Simulation summary

DFT (r2SCAN) gives VWB3 [Cmcm] a 3d-projected electron count per V site in the occupied bands of 3.9, an occupied V 3d band centre relative to EF of -3.25 eV, a 5d-projected electron count per W site in the occupied bands of 4.9, an occupied W 5d band centre relative to EF of -4.44 eV, a 2p-projected electron count per B site in the occupied bands of 2.6 and an occupied B 2p band centre relative to EF of -6.29 eV. DFT (r2SCAN) predicts that Th2PbN2 [I4/mmm, no. 139] has a 5f-projected electron count per Th site in the occupied bands of 0.6, an occupied Th 5f band centre relative to EF of -2.16 eV, a 2p-projected electron count per N site in the occupied bands of 3.7 and an occupied N 2p band centre relative to EF of -2.88 eV.